First-principles data

At the r²SCAN level, Y3Cu2Ag4 in C2/m shows a 400–700 nm absorption cross section per volume of a sphere in water in the small-particle limit of 32 μm²/μm³ and a 700–1350 nm absorption cross section per volume of a sphere in water in the small-particle limit of 3.7 μm²/μm³.
At the r²SCAN level, TaMnB4 in P6/mmm shows a 400–700 nm absorption cross section per volume of a sphere in water in the small-particle limit of 16 μm²/μm³ and a 700–1350 nm absorption cross section per volume of a sphere in water in the small-particle limit of 6.5 μm²/μm³.
According to r²SCAN, AuAg₂Pd₆ in Fmmm has a 400–700 nm absorption cross section per volume of a sphere in water in the small-particle limit of 20 μm²/μm³ and a 700–1350 nm absorption cross section per volume of a sphere in water in the small-particle limit of 4.2 μm²/μm³.
According to r²SCAN, ZnLa₂Si₃ in P6̄m2 has a 400–700 nm absorption cross section per volume of a sphere in water in the small-particle limit of 16 μm²/μm³ and a 700–1350 nm absorption cross section per volume of a sphere in water in the small-particle limit of 5.4 μm²/μm³.
According to r²SCAN+rVV10, LaAuSb in P63/mmc has a 400–700 nm absorption cross section per volume of a sphere in water in the small-particle limit of 13 μm²/μm³ and a 700–1350 nm absorption cross section per volume of a sphere in water in the small-particle limit of 3.3 μm²/μm³.
At the r²SCAN level, Al₄GaPd₂ in R3̄m shows a 400–700 nm absorption cross section per volume of a sphere in water in the small-particle limit of 20 μm²/μm³ and a 700–1350 nm absorption cross section per volume of a sphere in water in the small-particle limit of 3.0 μm²/μm³.
At the r²SCAN level, Al₂V₃ in C2/c shows a 400–700 nm absorption cross section per volume of a sphere in water in the small-particle limit of 12 μm²/μm³ and a 700–1350 nm absorption cross section per volume of a sphere in water in the small-particle limit of 3.9 μm²/μm³.
At the r²SCAN level, InMoV₂ in P4/mmm shows a 400–700 nm absorption cross section per volume of a sphere in water in the small-particle limit of 7.9 μm²/μm³ and a 700–1350 nm absorption cross section per volume of a sphere in water in the small-particle limit of 3.1 μm²/μm³.
At the r²SCAN level, SnGe in F-43m shows a 400–700 nm absorption cross section per volume of a sphere in water in the small-particle limit of 8.7 μm²/μm³ and a 700–1350 nm absorption cross section per volume of a sphere in water in the small-particle limit of 2.2 μm²/μm³.
At the r²SCAN level, Sc2Pt4AlGe in Amm2 shows a 400–700 nm absorption cross section per volume of a sphere in water in the small-particle limit of 12 μm²/μm³ and a 700–1350 nm absorption cross section per volume of a sphere in water in the small-particle limit of 5.0 μm²/μm³.
At the r²SCAN level, Ni4CBi2 in I4/mmm shows a 400–700 nm absorption cross section per volume of a sphere in water in the small-particle limit of 14 μm²/μm³ and a 700–1350 nm absorption cross section per volume of a sphere in water in the small-particle limit of 4.7 μm²/μm³.
At the r²SCAN level, Mg2Pd3Ag2 in R-3m shows a 400–700 nm absorption cross section per volume of a sphere in water in the small-particle limit of 27 μm²/μm³ and a 700–1350 nm absorption cross section per volume of a sphere in water in the small-particle limit of 5.1 μm²/μm³.